Simulation summary

formula  symmetry  case  method  remark  result
beryllium cadmium tin phosphide BeCdSn₂P₄  I4̄  -  PET-OMAD-S (machine-learned potential)  -  lowest optical-branch frequency at the BZ center (negative for an imaginary mode) 74.10 cm⁻¹; average lattice thermal conductivity at 300 K 17.32 W/(m·K); in-plane (⊥ c) lattice thermal conductivity at 300 K 17.84 W/(m·K); κ_L along the c axis at 300 K 16.28 W/(m·K); lattice thermal conductivity (κ_xx + κ_yy + κ_zz)/3 at 300 K with one isotope per element 18.31 W/(m·K)
Au2GaSn8  C2/m  -  r2SCAN  -  free-carrier plasma frequency 5.43 eV; Fermi-surface rms average of v_F 8.44 ×10⁵ m/s; resistivity–mean free path product (ρλ) 15.1 ×10⁻¹⁶ Ω m²; ω_p,min 4.75 eV; max. plasma freq. 5.85 eV; ρλ along the most favorable axis 13.8 ×10⁻¹⁶ Ω m²
Ca₄Ni₄CrO₂₈P₇  P1  -  r2SCAN+U  the magnetic order is undecided  maximum on-site magnetic moment 1.75 Bohr magnetons; saturation magnetisation μ_0M_s 0.07 T; lowest energy among non-FM spin configurations, referenced to FM -18 meV per magnetic atom
TeAsI  C2/m  -  LDA  doubtful: it includes the strain energy of another functional's geometry  formation enthalpy -0.3 eV atom⁻¹
indium gallium arsenide InGa₇As₈  F4̄3m  Gaᵢ, growth conditions most conducive to defect formation  r2SCAN with HSE06 band edges  -  E_f(q = +2, E_F = E_VBM) 2.14 eV; E_f(q = +1, E_F = E_VBM) 2.11 eV; E_f(q = 0, E_F = E_VBM) 3.15 eV
barium hafnium zirconium oxide Ba₃HfZr₂O₉  P3̄m1  -  GW (G₀W₀@r2SCAN)  -  computed minimum direct energy gap 5.59 eV; renormalisation factor Z at the valence-band maximum 0.76; spectral weight of the quasiparticle peak at the CBM 0.83; computed band gap including spin-orbit coupling 5.29 eV; computed lowest direct bandgap including spin-orbit interaction 5.50 eV
Sc-Co-Pd-Ga compound Sc₂CoPdGa₄  Amm2  -  r2SCAN  -  K_0 113 GPa
ScGe₂BiTe₅  P3m1  -2% (0001) biaxial strain  GLLB-SC  -  directional harmonic mean hole mass ⟨1/m_h*⟩⁻¹ 0.267 m_0
Mo  Im3̄m  isolated In solute atom  r2SCAN  it replaces Mo  solution enthalpy referenced to the pure solute element 0.89 eV; solution energy at the solubility limit 0.97 eV; volume change 3.8 Å³ per solute atom; strongest impurity–vacancy binding energy (vacancy on a neighbouring site) 0.53 eV
MgCdSi2As4  I-4  -  MACE-MPA-0 (machine-learned potential)  -  elastic constant C44 34.98 GPa; Poisson's ratio (Voigt–Reuss–Hill average) 0.338; polycrystalline longitudinal sound velocity 4.884 km/s; aggregate shear-wave velocity V_S 2.414 km/s; Debye temperature Θ_D from the average sound velocity 278.1 K
rubidium gold chloride Rb₂AuCl  Cmcm  [010] axis strained uniaxially by +1.2%  HSE06  -  first-shell Au bond distance (max.) 3.003 Å; mean ε_trans -0.259 %
FrTmHgSe3  Cmcm  -  r2SCAN+rVV10  -  volume per atom 31 Å^3/atom
ZnCu₂SiSe₄  Pna2₁  Hᵢ  r2SCAN, against HSE06's band edges  -  defect donor level below the conduction band edge 1.16 eV; defect acceptor level above the valence band edge 0.83 eV; energy separation between the deepest defect level and the nearest band edge 0.83 eV; H⁺ interstitial formation energy at the valence band edge 1.10 eV
FrFe2Se3  Cmcm  -  r2SCAN+rVV10  -  E_hull 0.0 meV/atom; density ρ 5.59 g/cm³; formation energy with SOC -0.800 eV atom⁻¹
C₂₄H₄₄Cu₂O₁₀  P1̄  -  r2SCAN+rVV10  -  modulus of rigidity (G) 4.9 GPa; tensile modulus 12.4 GPa; negative ratio of transverse to axial strain 0.26; density ρ 1.42 g/cm³; bulk modulus under hydrostatic loading 7.7 GPa; A^U 0.88
Ba-Sr-Ca compound Ba₆SrCa₅  C2/m  -  r2SCAN  -  5p orbital population per Ba atom (occupied states) 6.0; barycentre of the filled part of the Ba 5p band referenced to the Fermi energy -14.55 eV
neptunium copper arsenide NpCuAs₂  P4/nmm  -  r2SCAN  -  DOS(E_F) 0.33 per eV per atom
amorphous Si₄₀N₄₀O₂₀ (at.%)  -  S(O), site average, Fermi energy at the valence band edge, μ from orthorhombic solid S₈ and O₂ molecules  r2SCAN  the same calculation in HSE06 failed its lab check in oxides; a learned potential made the glass  formation energy in charge state +2 5.48 eV; formation energy in charge state +1 4.44 eV; formation energy in charge state 0 4.25 eV; formation energy in charge state -1 7.50 eV
Mn-Ru-Sn compound MnRuSn₄  I4/mcm  -  r2SCAN  -  net spin moment 0.0 μB per atom
Sr-Mg-Ga compound Sr₅Mg₄Ga  P4/mmm  -  r2SCAN  -  (ρλ)_max (worst transport axis) 25.1 ×10⁻¹⁶ Ω m²
Mg-Zn-In compound Mg₃ZnIn₁₂  P4/mmm  -  r2SCAN  -  elastic constant C11 59.8 GPa; elastic constant C12 38.5 GPa; elastic constant C13 37.0 GPa; elastic constant C33 63.4 GPa; elastic constant C44 5.4 GPa; elastic constant C66 8.5 GPa
B2 FeV  -  -  r2SCAN  metallic, and in good metals electrons carry most of the heat  Pugh's ductility index (B/G) 1.14; longitudinal elastic wave velocity (v_l) 5.77 km/s; transverse speed of sound 3.67 km/s; Debye sound velocity v_D 4.04 km/s; Debye temperature 516 K; minimum lattice contribution to the thermal conductivity 1.3 W/(m·K)
barium tungsten nitride Ba₃WN₄  Pnma  -  r2SCAN shifted to the HSE06 gap  -  direct absorption onset at α = 1 μm⁻¹ 3.40 eV; computed absorption onset relative to the band gap 0.29 eV; direct absorption onset at α = 10 μm⁻¹ 3.69 eV; direct-transition absorption coefficient α(589 nm) 0.00 per μm; ideal solar cell efficiency for a 0.5 μm thick absorber with direct absorption only 1.7 %
film of NaRhO₂(0001) (R3̄m) on Sr₃SiO₅(110) (P4/ncc)  -  -  r2SCAN+rVV10  -  work per unit area to separate the interface into two free surfaces 1.26 J/m^2; shortest interatomic distance across the interface 2.17 Å; interface dipole potential step ΔV -1.16 eV